Calculated properties

We ran rev-vdW-DF2 on CaSnZnO3 in P4mm and found that its unit-cell volume is 187.3 Å³ and its number of formula units Z is 2.
We ran r2SCAN on Al<sub>2</sub>NiLi in R-3m, rhombohedral and found that its volume of the unit cell (hexagonal axes, Z = 6) is 305.5 Å³.
We ran r2SCAN on HgCdAg<sub>2</sub>Rb<sub>2</sub>Se<sub>4</sub> in C222, orthorhombic and found that its volume of the unit cell is 555.6 Å³ and its number of atoms in the cell is 20.
We ran PBEsol on FeSi-type RuGe and found that its cell volume V (8 atoms) is 112.7 Å³.
When LaCu3Al2 in P6/mmm is calculated with r2SCAN, the volume of the conventional unit cell is 100.9 Å³, the number of formula units Z is 1 and the volume per atom is 16.81 Å³.
We ran r2SCAN on Ag2CdSiSe2Te2 in Fmm2 and found that its unit cell volume (Z = 4) is 914.5 Å³.
When Ag<sub>3</sub>RuMg<sub>4</sub> in P4/mmm, tetragonal is calculated with r2SCAN, the unit cell volume is 137.2 Å³ and the number of formula units Z is 1.
We ran PBEsol on W<sub>2</sub>PbBa<sub>3</sub>O<sub>6</sub>F<sub>8</sub> in P1, triclinic and found that its unit-cell volume (Z = 1) is 303.3 Å³.